DFT results

At the Boltzmann equation in r2SCAN+rVV10 level, the yttrium telluride Y$_{2}$Te$_{5}$ (Cmcm) shows a mean relative phonon linewidth at room temperature (BTE, r2SCAN) of 1.64 %.